Y4SiSe3 (space group I4/mmm), neutral Y vacancy, site 4e at 0 0 0.24, Y-rich by DFT-r2SCAN => unrelaxed formation energy 1.94 eV
Fr2Mg2Po3 (space group C2/m, #12) by r2SCAN shifted to the HSE06 gap with spin–orbit coupling => refractive index at 589 nm (perpendicular to the ab plane) 2.66, refractive index at 589 nm (along b) 2.66, refractive index at 589 nm (along a) 2.73
CaCr2HfO6 (space group R3) by r2SCAN+U shifted to the HSE06 gap => refractive index at 589 nm (across c) 2.13, refractive index at 589 nm (along c) 2.10
Ca5H5BrCl9 (space group P1), middle pair by DFT-PBEsol => lattice constant a 10.78 Å, lattice constant b 10.99 Å, lattice constant c 10.95 Å, shortest distance between the two Br atoms 5.747 Å